First-principles data

| crystal | symmetry | theory | n | birefringence magnitude |
|---|---|---|---|---|
| Sr2BiSbO6 | P21/c | r2SCAN, of the electrons alone, at long wavelengths | 2.152 | 0.020 |